r2SCAN+SOC predicts that half-Heusler IrNbGe (space group F-43m) (remark: The undoped crystal's own electrons and holes change the coefficient by 10 μV/K or more up to 10¹⁹ per cm³ at 900 K, and the second set's often at heavier doping and lower temperature too. Those values hang on the gap, and on giving electrons and holes the same relaxation time. HSE06 gives these bands a gap of 1.27 eV) has a S (undoped, 600 K) of -344 uV/K and a S (undoped, 900 K) of -213 uV/K. r2SCAN+SOC predicts that CdBiSe₂I (space group C2/m) (remark: The undoped crystal's own electrons and holes change the coefficient by 10 μV/K or more up to 10¹⁸ per cm³ at 900 K, and the second set's often at heavier doping and lower temperature too. Those values hang on the gap, and on giving electrons and holes the same relaxation time. r2SCAN usually makes a gap too narrow. HSE06 gives these bands a gap of 1.58 eV) has a S (undoped, 600 K) of -393 uV/K and a S (undoped, 900 K) of -238 uV/K. r2SCAN+SOC gives PdIn6Ga2O8 (space group Fm-3m) (remark: The undoped crystal's own electrons and holes change the coefficient by 10 μV/K or more up to 10¹⁸ per cm³ at 900 K, and the second set's often at heavier doping and lower temperature too. Those values hang on the gap, and on giving electrons and holes the same relaxation time. r2SCAN usually makes a gap too narrow. HSE06 gives these bands a gap of 1.86 eV; The holes are so heavy that they may hop rather than move in bands, which the calculation assumes) a S (undoped, 900 K) of -588 uV/K. r2SCAN+SOC gives CuBSe₂ (space group C2/m) (remark: The undoped crystal's own electrons and holes change the coefficient by 10 μV/K or more up to 10²¹ per cm³ at 300 K, up to 10²¹ at 600 K and up to 10²¹ at 900 K, and the second set's often at heavier doping and lower temperature too. Those values hang on the overlap, and on giving electrons and holes the same relaxation time. r2SCAN can close a real gap) an intrinsic S(300 K) along the σ_max axis of 15 uV/K, an intrinsic S(600 K) along the σ_max axis of 20 uV/K, an intrinsic S(900 K) along the σ_max axis of 19 uV/K, a 300 K undoped thermopower along the axis of second-highest σ of -6 uV/K, a 600 K undoped thermopower along the axis of second-highest σ of -14 uV/K and a 900 K undoped thermopower along the axis of second-highest σ of -20 uV/K. r2SCAN+SOC predicts that LiSi (space group I41/a) (remark: The undoped crystal's own electrons and holes change the coefficient by 10 μV/K or more up to 10¹⁹ per cm³ at 300 K, up to 10²⁰ at 600 K and up to 10²⁰ at 900 K, and the second set's often at heavier doping and lower temperature too. Those values, of which some even have their sign reversed, hang on the gap, and on giving electrons and holes the same relaxation time. r2SCAN usually makes a gap too narrow. HSE06 gives these bands a gap of 0.23 eV) has a S (undoped, 300 K) of -60 uV/K, a S (undoped, 600 K) of -38 uV/K and a S (undoped, 900 K) of -26 uV/K. HSE06+SOC gives BaCdAsF (space group P4/nmm) an intrinsic Seebeck coefficient along the a axis at 900 K of -325 uV/K and a Seebeck tensor component S_cc at 900 K without doping of -957 uV/K. HSE06+SOC gives defect chalcopyrite Ga₂CdTe₄ a S (undoped, 900 K) of -307 uV/K. r2SCAN+SOC gives MgAg₂SiSe₃S (space group Cm) an intrinsic S(900 K) along the σ_max axis of -391 uV/K, a 900 K undoped thermopower along the axis of second-highest σ of -644 uV/K and an undoped Seebeck coefficient along the third-best conducting direction at 900 K of -715 uV/K.